r2SCAN run on BaCaCu2Si2 [P-3m1, no. 164] finished: transparency bandwidth above the lowest plasmon energy = 0.00 eV, width of the spectral range with hyperbolic behavior = 0.06 eV, metric chroma (C*) = 8, L* = 80, redness (a*) = -2, b* value = 8
r2SCAN run on LiSc2O3 [Cmmm, no. 65] finished: transparency bandwidth above the lowest plasmon energy = 3.48 eV, width of the spectral range with hyperbolic behavior = 0.00 eV, metric chroma (C*) = 56, L* = 72, redness (a*) = -4, b* value = 56
r2SCAN run on RaAu [Pm-3m, no. 221] finished: transparency bandwidth above the lowest plasmon energy = 0.00 eV, width of the spectral range with hyperbolic behavior = 0.00 eV, metric chroma (C*) = 53, L* = 77, redness (a*) = -7, b* value = 52
r2SCAN run on LiPtAl2 [Fm-3m] finished: transparency bandwidth above the lowest plasmon energy = 0.24 eV, width of the spectral range with hyperbolic behavior = 0.00 eV, metric chroma (C*) = 55, L* = 69, redness (a*) = 48, b* value = 26
r2SCAN+rVV10 run on BeAs [F-43m, no. 216] finished: transparency bandwidth above the lowest plasmon energy = 1.51 eV, width of the spectral range with hyperbolic behavior = 0.00 eV, metric chroma (C*) = 7, L* = 95, redness (a*) = -1, b* value = 7
r2SCAN+rVV10 run on LiSrPo3 [C2221, no. 20] finished: transparency bandwidth above the lowest plasmon energy = 0.00 eV, width of the spectral range with hyperbolic behavior = 1.77 eV, metric chroma (C*) = 19, L* = 86, redness (a*) = -8, b* value = 18
r2SCAN+rVV10 run on Li2Ca3N6 [P63/mcm, no. 193] finished: transparency bandwidth above the lowest plasmon energy = 1.46 eV, width of the spectral range with hyperbolic behavior = 0.73 eV, metric chroma (C*) = 19, L* = 75, redness (a*) = 2, b* value = 19
r2SCAN+rVV10 run on RbNaBi2 [P4/mmm, no. 123] finished: transparency bandwidth above the lowest plasmon energy = 0.00 eV, width of the spectral range with hyperbolic behavior = 2.12 eV, metric chroma (C*) = 1, L* = 87, redness (a*) = 0.00, b* value = -1